Computed values

formula; symmetry; method; degree of spin polarisation around EF [%]; largest on-site spin moment [μ_B]
Ti2IrCo2PtAl2; P-4m2; r²SCAN; 94.54; 1.515